| Compound | Symmetry | System | Functional | Result |
|---|---|---|---|---|
| Pd₃Se | Cmcm | - | r²SCAN | per-atom electron population of the occupied Pd(4d) states 9.3; DOS-weighted average of E − EF over occupied Pd 4d states -2.42 eV; per-atom electron population of the occupied Se(4p) states 4.2; DOS-weighted average of E − EF over occupied Se 4p states -5.14 eV |
| CuAlTeSe | Cc | nitrogen atom occupying a selenium lattice site, at the allowed chemical potentials that minimize its formation energy | r²SCAN with HSE06 band edges | defect formation energy ΔHD,q (q = 0, EF = EV) 2.98 eV; defect formation energy ΔHD,q (q = -1, EF = EV) 3.05 eV |
| Ruddlesden–Popper Sr3Ti2O7 | I4/mmm | Ti vacancy | HSE | transition level (2-/4-) above Ev 1.36 eV; transition level (2-/4-) below Ec 2.10 eV |
| Nb3N2 | R-3c | - | r²SCAN | reflectivity (450 nm) 50 %; reflectivity (550 nm) 50 %; reflectivity (633 nm) 56 %; reflectivity (650 nm) 56 % |
| TaPd₂Te₃ | P2₁/m | - | r²SCAN+rVV10 | ε2^inter(0.5 eV) 29; ε2^inter(0.75 eV) 14; ε2^inter(1 eV) 12; ε2^inter(1.25 eV) 11; ε2^inter(1.5 eV) 10; ε2^inter(2 eV) 12 |
| Mn₂Rh₄AlSi | P4/mmm | - | SevenNet-0 (machine-learned potential) | ΔE_mix vs. Fm-3m MnRh₂Al and Fm-3m MnRh₂Si 3.204 meV per atom |
| CeBC | P212121 | - | r²SCAN | theoretical energy band gap 0.00 eV |
| YFe₂Co₂B | Cmm2 | - | r²SCAN | mass per unit volume 7.10 g cm⁻³ |
| Cs2AgBiCl6 double perovskite | Fm-3m | holes | r²SCAN with spin–orbit coupling | Seebeck coefficient at 300 K and a carrier concentration of 1e+18 cm⁻³ 521 uV/K; Seebeck coefficient at 300 K and a carrier concentration of 1e+19 cm⁻³ 326 uV/K; Seebeck coefficient at 300 K and a carrier concentration of 1e+20 cm⁻³ 155 uV/K; Seebeck coefficient at 300 K and a carrier concentration of 1e+21 cm⁻³ 31 uV/K |
| Pb₅CuBr₁₂ | C2/m | - | r²SCAN+U+rVV10 | theoretical energy band gap 0.78 eV |
| Gd6IrCl10 | P-1 | - | r²SCAN+rVV10 | per-atom electron population of the occupied Cl(3p) states 5.4; occupied Cl 3p band centre relative to the VBM -5.90 eV |
| I4/mmm Cs2HgO2(001) on R-3m CaGa2As2(11-20) | - | - | r²SCAN+rVV10 | work of separation 0.39 J/m²; minimum atom–atom distance between film and substrate 2.09 Å; interfacial dipole -1.79 eV |